First-principles data

When Zn3GeTe2F6 (C2, no. 5) is calculated with r2SCAN, the electron Fröhlich coupling constant is 1.28, the stabilisation energy of the electron polaron is 39 meV, the electron effective mass including polaronic renormalisation is 0.27 m₀, the Frohlich coupling strength for holes is 2.34 and the hole polaron binding energy is 74 meV.